{"compound": "La3Si2O8Cl", "space_group": "C2/c", "method": "r2SCAN", "net magnetic moment [μB per atom]": 0.0}
{"compound": "Li4Pb7", "space_group": "Immm", "method": "PBE", "density [g/cm³]": 8.48, "energy above competing phases [meV/atom]": 36, "cohesive energy [eV/atom]": 2.62, "states at Fermi level [per eV per atom]": 0.39}